formula, space group, case, functional, remark, formation energy [eV/atom], observed
RuIr2Si2, P-3m1, -, HSE06, doubtful: it includes the strain energy of another functional's geometry, -0.7, -
CaSrO2, R-3m, -, PBEsol, -, -2.9, -
La2HoO4Cl, P4/mmm, -, SCAN+rVV10, -, -3.7, -
RhAlK2SeS3, Cm, superlattice period 2 + 2, PBEsol, -, -1.0, -
YCu4Rh3S8O32, C2/m, -, HSE06, -, -1.3, -
YAsS, Pnma, -, LDA, doubtful: it includes the strain energy of another functional's geometry, -1.8, -
B-tantalum pentoxide, -, -, r2SCAN, -, -3.1, "Ta2O5 (phase not stated): formation enthalpy = -2060 kJ/mol, or -3.05 eV/atom"
Cu3GeSe4, I-42m, -, r2SCAN, -, -0.3, -
strontium orthogermanate, P2_1/m, -, PBEsol+D3(BJ), doubtful: it includes the strain energy of another functional's geometry, -2.6, -
C14H10S5, P-1, -, r2SCAN+rVV10, -, 0.1, -
AlIn3PAs3, P3m1, -, r2SCAN, -, -0.4, -
CsHoZnTe3, Cmcm, -, HSEsol, -, -1.3, -
Ti3Y2Ge4, P2_1/c, -, r2SCAN, -, -0.9, -
ScKH2As2O8, C2/c, -, r2SCAN, -, -1.9, -
γ-germanium nitride, Fd-3m, -, PBEsol, -, -0.1, Ge3N4 (phase not stated): formation enthalpy = -15.1 kcal/mol (298 K)
ScSb3Te6, R-3m, -, r2SCAN+rVV10, -, -0.4, -
IrMoVTi, F-43m, -, RPA@r2SCAN, -, -0.5, -
Ba2Cu5F14, C2/c, -, r2SCAN, -, -2.5, -
AgCu7, Fmmm, -, r2SCAN, -, 0.1, -
NiVSi, P6_3/mmc, -, HSE06, -, -0.5, -
C8H20AlNO, P-1, -, r2SCAN+rVV10, -, -0.2, -
In2S2Te, R3m, -, RPA@r2SCAN, -, -0.6, -
IrFe2Hf3, P4/mmm, -, r2SCAN, -, -0.4, -
Co3Sn5Ge, C2/m, -, r2SCAN, -, 0.1, -